Calculated properties

Formula  Space group  Method  Remark  Net moment per formula unit [μB]
ZrNaRbF6  F-43m, no. 216  r2SCAN0  -  0.00
PdSeO4  C2/c  r2SCAN+rVV10  -  0.00
Mn2PdNiLa2Ge4  C222, no. 21  HSE06  another spin order may be lower  8.82
Ruddlesden-Popper Al2Sm2SrO7  -  PBE  4f moments left out  0.00
Ba32Y15AgO48F16  Cm, no. 8  r²SCAN  -  0.00
SnTi2SrO6  Fm-3m, no. 225  r²SCAN  -  0.00
CaCl2F8  P4/mcc  r2SCAN+rVV10  -  0.00
SnNiTh  F-43m, no. 216  r²SCAN  -  0.00